formula, symmetry, case, functional, result
CoBO3, R-3c, oxygen-site sulfur, DFT-HSE06, transition level above valence band (+1/0) 1.40 eV; transition level below conduction band (+1/0) 1.87 eV
bulk 2H-WS2, P6_3/mmc, "nitrogen–vacancy pair moving on the sulfur sublattice, 1- charge state", DFT-r2SCAN, migration barrier (within the (0 0 1) plane) 3.24 eV; top of the highest hop in which the guest moves 3.24 eV